Simulation summary

KCdYF$_{6}$ (space group P312, trigonal)
functional: GGA-PBEsol
lowest optical phonon at the zone centre (negative if imaginary): 58.87 cm⁻¹
mean electronic relative permittivity: 2.087
long-wavelength refractive index (mean over directions): 1.444
birefringence (extraordinary less ordinary index): -0.079

HgCdSe$_{2}$ (space group R3m, rhombohedral)
functional: GGA-PBEsol
lowest optical phonon at the zone centre (negative if imaginary): 20.41 cm⁻¹

Zn$_{4}$NiAu (space group P4/mmm, tetragonal), on the lattice of Pt4NiAu
functional: MACE-MPA-0 (machine-learned potential)
lowest optical phonon at the zone centre (negative if imaginary): 15.88 cm⁻¹

CdZn$_{2}$STe$_{2}$ (space group I-4m2, tetragonal), +3% uniaxial strain along [001], other dimensions held
functional: r²SCAN
lowest optical phonon at the zone centre (negative if imaginary): 41.42 cm⁻¹

InGa$_{2}$SbAs$_{4}$ (space group Pmm2, orthorhombic)
functional: GGA-PBEsol
lowest optical phonon at the zone centre (negative if imaginary): -30.52 cm⁻¹

Ba$_{2}$TlSbO$_{6}$ (space group I4/m, tetragonal)
functional: DFT-LDA
lowest optical phonon at the zone centre (negative if imaginary): 47.26 cm⁻¹

CdSiN$_{2}$ (space group I-42d, tetragonal), at 5 GPa
functional: DFT-LDA
lowest optical phonon at the zone centre (negative if imaginary): 130.5 cm⁻¹
mean electronic relative permittivity: 5.647
long-wavelength refractive index (mean over directions): 2.376
birefringence (extraordinary less ordinary index): -0.071

K$_{2}$Na$_{2}$MgZn$_{3}$P$_{4}$ (space group Fmm2, orthorhombic), +3% uniaxial strain along [100]
functional: MACE-MPA-0 (machine-learned potential)
lowest optical phonon at the zone centre (negative if imaginary): 81.41 cm⁻¹

Ba$_{3}$CoN$_{2}$O (space group P4/mmm, tetragonal)
functional: r²SCAN
lowest optical phonon at the zone centre (negative if imaginary): 48.45 cm⁻¹

MgRh$_{5}$ (space group R32, rhombohedral), -2.4% biaxial strain in the (0001) plane
functional: GGA-PBEsol
lowest optical phonon at the zone centre (negative if imaginary): 127.6 cm⁻¹

CuCdAlS3 (space group Cm), +2% biaxial strain in the (001) plane, other dimensions held
functional: HSE
lowest optical phonon at the zone centre (negative if imaginary): 64.84 cm⁻¹

AgZn$_{2}$InSe$_{4}$ (space group I-42m, tetragonal)
functional: GGA-PBEsol
lowest optical phonon at the zone centre (negative if imaginary): 44.46 cm⁻¹